Calculated properties

With r²SCAN, we obtain for SrCaCu2O4 (I4/mmm) a pressure derivative of the band gap of -0.4 meV/GPa, a theoretical derivative of the band gap with respect to ln V of 0.04 eV, a theoretical logarithmic volume derivative of the minimum direct bandgap of -0.81 eV, a fractional change in magnetic moment per fractional change in volume of 0.21 and a bulk modulus of 122 GPa.
With r2SCAN+rVV10, we obtain for orthorhombic Na₂PbI₄ (Cmmm) a pressure derivative of the band gap of -36.8 meV/GPa, a theoretical derivative of the band gap with respect to ln V of 0.53 eV, a theoretical logarithmic volume derivative of the minimum direct bandgap of 0.82 eV and a bulk modulus of 14.5 GPa.
Calculations on triclinic Bi₂ZnF₁₂ (P-1) with r2SCAN+rVV10 yield a pressure derivative of the band gap of -57.7 meV/GPa, a theoretical derivative of the band gap with respect to ln V of 1.63 eV, a theoretical logarithmic volume derivative of the minimum direct bandgap of 1.62 eV and a bulk modulus of 28.2 GPa.
With r2SCAN+rVV10, we obtain for C10H12S3 (C2/m) a pressure derivative of the band gap of -39.2 meV/GPa, a theoretical derivative of the band gap with respect to ln V of 0.44 eV, a theoretical logarithmic volume derivative of the minimum direct bandgap of 0.53 eV and a bulk modulus of 11.3 GPa.
Calculations on rhombohedral Ca₃(AsO₄)₂ (R-3m) with r²SCAN yield a pressure derivative of the band gap of 50.2 meV/GPa, a theoretical derivative of the band gap with respect to ln V of -5.24 eV, a theoretical logarithmic volume derivative of the minimum direct bandgap of -5.21 eV and a bulk modulus of 104 GPa.
With r²SCAN, we obtain for orthorhombic RhAsS (Pca2₁) a pressure derivative of the band gap of 20.5 meV/GPa, a theoretical derivative of the band gap with respect to ln V of -3.19 eV, a theoretical logarithmic volume derivative of the minimum direct bandgap of -2.64 eV and a bulk modulus of 155 GPa.
With r2SCAN+U, we obtain for orthorhombic Mn₂O₃F (Amm2) a pressure derivative of the band gap of -83.0 meV/GPa, a theoretical derivative of the band gap with respect to ln V of 9.45 eV, a fractional change in magnetic moment per fractional change in volume of 0.05 and a bulk modulus of 114 GPa.
With r²SCAN, we obtain for trigonal SrCuTeO₆ (P312) a pressure derivative of the band gap of -3.3 meV/GPa, a theoretical derivative of the band gap with respect to ln V of 0.31 eV, a theoretical logarithmic volume derivative of the minimum direct bandgap of -0.10 eV, a fractional change in magnetic moment per fractional change in volume of 0.30 and a bulk modulus of 94.6 GPa.
Calculations on tetragonal InMoOF₂ (P4/mmm) with r2SCAN+U yield a pressure derivative of the band gap of -6.3 meV/GPa, a theoretical derivative of the band gap with respect to ln V of 0.69 eV, a theoretical logarithmic volume derivative of the minimum direct bandgap of 0.99 eV, a fractional change in magnetic moment per fractional change in volume of 0.18 and a bulk modulus of 109 GPa.
With r²SCAN, we obtain for tetragonal Ag₂BeGeSe₄ (I-4) a pressure derivative of the band gap of 47.1 meV/GPa, a theoretical derivative of the band gap with respect to ln V of -2.80 eV, a theoretical logarithmic volume derivative of the minimum direct bandgap of -2.80 eV and a bulk modulus of 59.4 GPa.
With r2SCAN+rVV10, we obtain for monoclinic TlLuGeS₃ (P2₁/m) a pressure derivative of the band gap of -35.0 meV/GPa, a theoretical derivative of the band gap with respect to ln V of 1.20 eV, a theoretical logarithmic volume derivative of the minimum direct bandgap of 1.01 eV and a bulk modulus of 34.4 GPa.
With r²SCAN, we obtain for triclinic BaCuF₆ (P-1) a pressure derivative of the band gap of -5.4 meV/GPa, a theoretical derivative of the band gap with respect to ln V of 0.24 eV, a theoretical logarithmic volume derivative of the minimum direct bandgap of 0.21 eV, a fractional change in magnetic moment per fractional change in volume of -0.16 and a bulk modulus of 44.2 GPa.
With r²SCAN, we obtain for tetragonal Ca₂YW₂O₈(AsO₄) (I4₁/a) a pressure derivative of the band gap of 6.3 meV/GPa, a theoretical derivative of the band gap with respect to ln V of -0.69 eV and a bulk modulus of 110 GPa.
With r2SCAN+rVV10, we obtain for C2H2Cl2Cu2N3 (Pnna) a pressure derivative of the band gap of 7.0 meV/GPa, a theoretical derivative of the band gap with respect to ln V of -0.24 eV, a theoretical logarithmic volume derivative of the minimum direct bandgap of 0.07 eV, a fractional change in magnetic moment per fractional change in volume of 0.10 and a bulk modulus of 34.4 GPa.
With r2SCAN+rVV10, we obtain for InPSeS3 (P1) a pressure derivative of the band gap of -74.7 meV/GPa, a theoretical derivative of the band gap with respect to ln V of 1.86 eV, a theoretical logarithmic volume derivative of the minimum direct bandgap of -0.01 eV and a bulk modulus of 24.8 GPa.
With r2SCAN+rVV10, we obtain for orthorhombic SrEr₂Se₄ (Pnma) (remark: 4f levels left out) a pressure derivative of the band gap of -54.8 meV/GPa, a theoretical derivative of the band gap with respect to ln V of 3.27 eV, a theoretical logarithmic volume derivative of the minimum direct bandgap of 3.27 eV and a bulk modulus of 59.6 GPa.